With PBE, we obtain for YbTe (P6₃/mmc) a volume of the conventional unit cell of 253.0 Å³, a number of formula units Z of 4 and a volume per atom of 31.62 Å³.

With PBE+D3, we obtain for CdSn₂ZnO₄ (I4mm) a cell volume V of 285.6 Å³, a number of atoms in the cell of 16 and a volume per atom of 17.85 Å³.

Calculations on IrRh₇ (Fm-3m) with HSE06 yield a volume of the conventional unit cell (Z = 4) of 433.3 Å³.

With PBE, we obtain for Hf₄Ti₂C₃N₃ (Pm) a unit cell volume of 137.8 Å³ and a number of formula units Z of 1.